| compound | space group | functional | result |
|---|---|---|---|
| ZrNbCN | P3m1 | PBEsol | unit cell volume 45.62 Å³; number of atoms in the cell 4 |
| LuCuS2 | #156 | PBEsol | unit cell volume (Z = 1) 74.86 Å³ |
| Cd3ZnSTe3 | Amm2 | PBEsol+U | unit cell volume 478.0 Å³; number of formula units Z 2 |
| La4Co3O10 | Fmm2 | r2SCAN+U | unit cell volume 831.6 Å³; number of formula units Z 4 |
| ordered Zr0.5Hf0.5Si | #31 | r2SCAN | unit cell volume 138.1 Å³; number of atoms in the cell 8; volume per atom 17.27 Å³ |
| PbBi2ZrO6 | #146 | PBEsol | unit cell volume (hexagonal axes, Z = 3) 468.7 Å³; volume per atom 15.62 Å³ |
| BaGeBr6 | Fm-3m | PET-MAD-S 1.6 (machine-learned potential) | unit cell volume 1430 Å³; number of formula units Z 4; volume per atom 44.68 Å³ |
| CO | #198 | r2SCAN+rVV10 | unit cell volume 153.6 Å³; number of atoms in the cell 8 |
| Ca3BiBr3 | Pm-3m | r2SCAN+rVV10 | unit cell volume 228.1 Å³; number of atoms in the cell 7 |
| Mn7Cl12 | #1 | r2SCAN | unit cell volume 473.7 Å³; number of atoms in the cell 19 |
| SrY2S3 | #71 | r2SCAN | unit cell volume 273.5 Å³; number of atoms in the cell 12 |
| Ca2ScSbO6 | #14 | MACE-MPA-0+D3(BJ) (machine-learned potential) | unit cell volume (20 atoms) 245.1 Å³ |
| RbScO2 | #166 | r2SCAN | unit cell volume (hexagonal axes) 175.8 Å³; number of atoms in the cell 12; volume per atom 14.65 Å³ |
| HfGeTe | #129 | r2SCAN | unit cell volume (Z = 2) 142.4 Å³; volume per atom 23.74 Å³ |
| HgMnF2 | #166 | r2SCAN+U+rVV10 | unit cell volume (hexagonal axes, Z = 3) 230.3 Å³ |
| ZrPdAuSn | #216 | PBEsol | unit cell volume 294.8 Å³; number of formula units Z 4 |